Computed values

ZnWNF5 (space group P4); r²SCANh; calculated smallest direct band-gap energy E_g,dir: 3.36 eV; calculated band-gap energy (incl. SOC): 3.30 eV; crystal density: 4.99 g/cc; formation energy with respect to competing phases: 98 meV atom⁻¹
Bi2In4S9 (space group #165); HSE06; calculated smallest direct band-gap energy E_g,dir: 2.21 eV; calculated band-gap energy (incl. SOC): 1.67 eV; calculated direct band gap with SOC: 1.90 eV
Ba4YRu3O12 (space group #8); HSE06; calculated smallest direct band-gap energy E_g,dir: 1.63 eV
rhombohedral Ca3SiO5 (space group R3m); GW (G₀W₀@r²SCAN); calculated smallest direct band-gap energy E_g,dir: 5.70 eV; Z(VBM): 0.78; QP renormalization factor Z_CBM: 0.86
FeGeS (space group #14); HSE06; calculated smallest direct band-gap energy E_g,dir: 1.49 eV; calculated band-gap energy (incl. SOC): 1.45 eV
chalcopyrite copper aluminum selenide; HSEsol; calculated smallest direct band-gap energy E_g,dir: 2.29 eV; vs experiment: band gap 2.65 eV (chalcopyrite, 110 K, direct)
lithium tellurite (Li2TeO3) (space group #15); GW (G₀W₀@r²SCAN); calculated smallest direct band-gap energy E_g,dir: 6.23 eV; Z(VBM): 0.78; QP renormalization factor Z_CBM: 0.82; calculated band-gap energy (incl. SOC): 6.00 eV; calculated direct band gap with SOC: 6.22 eV
TlPaO3 (space group #221); r²SCAN+rVV10; calculated smallest direct band-gap energy E_g,dir: 3.35 eV
CuGa3O5 (space group #11); r²SCAN; calculated smallest direct band-gap energy E_g,dir: 0.94 eV
Sr2ScAlS5 (space group Cmc21); HSE06; calculated smallest direct band-gap energy E_g,dir: 3.12 eV; calculated band-gap energy (incl. SOC): 2.96 eV
CaH3SBr3 (space group #8); r²SCAN+rVV10; calculated smallest direct band-gap energy E_g,dir: 4.80 eV
MnPdCl6 (space group P-31m); HSE06; calculated smallest direct band-gap energy E_g,dir: 1.85 eV
KYCrCl6 (space group #15); HSE06; calculated smallest direct band-gap energy E_g,dir: 3.34 eV
MnIn4ON4 (space group #36); HSE06; calculated smallest direct band-gap energy E_g,dir: 0.73 eV
C32H36AsClNO4Rh (space group P1); r²SCAN+rVV10; calculated smallest direct band-gap energy E_g,dir: 2.92 eV
Pb3O(OH)2I2 (space group C2/m); HSE06; calculated smallest direct band-gap energy E_g,dir: 3.42 eV; calculated band-gap energy (incl. SOC): 2.86 eV; calculated direct band gap with SOC: 3.06 eV
CaGa4O7 (space group #15); r²SCAN0; calculated smallest direct band-gap energy E_g,dir: 5.69 eV; calculated band-gap energy (incl. SOC): 5.69 eV; crystal density: 4.47 g/cc; formation energy with respect to competing phases: -5 meV atom⁻¹
SrMo2O6 (space group C2/m); r²SCAN; calculated smallest direct band-gap energy E_g,dir: 1.85 eV
CsMnPuS3 (space group #63); HSE06; calculated smallest direct band-gap energy E_g,dir: 2.35 eV
C6H8N2O6 (space group #15); HSE06; calculated smallest direct band-gap energy E_g,dir: 4.63 eV; calculated band-gap energy (incl. SOC): 4.60 eV
CuMn7(PO4)12 (space group #1); HSE06; calculated smallest direct band-gap energy E_g,dir: 0.27 eV
Rb2Ag2SnCl6 (space group C2/m); r²SCAN+rVV10; calculated smallest direct band-gap energy E_g,dir: 2.50 eV; calculated band-gap energy (incl. SOC): 2.47 eV
Na3Dy2SbTe6 (space group #12); r²SCAN+rVV10 (remark: 4f levels left out); calculated smallest direct band-gap energy E_g,dir: 2.10 eV; calculated band-gap energy (incl. SOC): 1.87 eV; calculated direct band gap with SOC: 1.93 eV
FrLiCdPo2 (space group I-4m2); HSE06; calculated smallest direct band-gap energy E_g,dir: 1.31 eV; calculated band-gap energy (incl. SOC): 0.50 eV; calculated direct band gap with SOC: 0.50 eV
Li2Dy2ZrS6 (space group #12); r²SCAN (remark: 4f levels left out); calculated smallest direct band-gap energy E_g,dir: 2.40 eV
Fr2NaLuBr6 (space group Fm-3m); HSE06; calculated smallest direct band-gap energy E_g,dir: 5.58 eV; calculated band-gap energy (incl. SOC): 5.47 eV; calculated direct band gap with SOC: 5.47 eV
BaCu4VO(PO4)4 (space group #90); r²SCAN+U; calculated smallest direct band-gap energy E_g,dir: 1.13 eV
CsLiZnCl4 (space group #11); HSE06; calculated smallest direct band-gap energy E_g,dir: 5.85 eV; calculated band-gap energy (incl. SOC): 5.85 eV
MgIn2S4 (space group P4122); HSEsol; calculated smallest direct band-gap energy E_g,dir: 2.25 eV; crystal density: 4.20 g/cc; formation energy with respect to competing phases: -7 meV atom⁻¹; vs experiment: MgIn2S4 (spinel, Fd-3m): density 4.132 g/cm³ (X-ray density)
C24H26N4Ni2O16 (space group #2); HSE06; calculated smallest direct band-gap energy E_g,dir: 3.56 eV
Mn2Ti3S8 (space group #12); HSE06; calculated smallest direct band-gap energy E_g,dir: 0.67 eV
Sr2Mn2O5 (space group #55); HSE06; calculated smallest direct band-gap energy E_g,dir: 3.14 eV